DFT results

[HSE06 hybrid DFT] rhombohedral K2Pb(OH)6 (potassium hexahydroxyplumbate) [R-3]: calculated least direct gap = 3.79 eV, calculated band gap with spin-orbit coupling = 3.80 eV, calculated least direct gap with spin-orbit coupling = 3.80 eV
[HSE06 hybrid DFT] cubic IrPdCuGa [F-43m]: bulk modulus = 207 GPa